Computed values

| Crystal | Symmetry | Method | Remark | Result |
|---|---|---|---|---|
| Ca2TiO4 | #91 | rigid-ion Morse (force field) | - | unit-cell volume 386.3 Å³; number of formula units Z 4; volume per atom 13.80 Å³ |
| Ca4SnSe5 | #79 | r²SCAN | - | unit-cell volume 532.4 Å³; number of atoms in the cell 20 |
| YScAlN3 | #44 | r2SCAN+rVV10 | - | unit-cell volume 138.8 Å³; number of formula units Z 2 |
| Mg3GaAs | #221 | PET-MAD-S 1.6 (machine-learned potential) | - | unit-cell volume (Z = 1) 124.2 Å³ |
| InGa3P3As | Cm | GGA-PBE | - | unit-cell volume 365.7 Å³; number of formula units Z 2 |
| BaCaZr2O6 | #65 | GGA-PBEsol | - | unit-cell volume 278.5 Å³; number of formula units Z 2; volume per atom 13.92 Å³ |
| SmMn6Sn6 | #191 | GGA-PBE | - | unit-cell volume 233.7 Å³; number of formula units Z 1 |
| CsNaS | #129 | HSE | - | unit-cell volume 182.7 Å³; number of formula units Z 2; volume per atom 30.45 Å³ |
| Ag3ZnIn2 | #123 | HSE | - | unit-cell volume (Z = 1) 115.4 Å³ |
| NaNSiO | R3m | r²SCAN | - | unit-cell volume (hexagonal axes, 12 atoms) 196.0 Å³; volume per atom 16.34 Å³ |
| ZrNi2Sn | #225 | SCAN | - | unit-cell volume (Z = 4) 242.5 Å³; volume per atom 15.15 Å³ |
| CsKLiGaF6 | P42/mmc | r²SCAN | - | unit-cell volume (20 atoms) 281.0 Å³; volume per atom 14.05 Å³ |
| Ba2Zr7O16 | #163 | r²SCAN | - | unit-cell volume (50 atoms) 659.0 Å³ |
| GePbCSn | #25 | PET-MAD-S 1.6 (machine-learned potential) | doubtful: it relaxed to a cell whose proportions differ from the given one's by over 8% | unit-cell volume 93.48 Å³; number of formula units Z 1; volume per atom 23.37 Å³ |
| In2GaAlSb4 | #38 | PET-OMAD-S (machine-learned potential) | - | unit-cell volume 505.9 Å³; number of formula units Z 2; volume per atom 31.62 Å³ |
| LiTiRhPb | #216 | r²SCAN | - | unit-cell volume (16 atoms) 256.8 Å³ |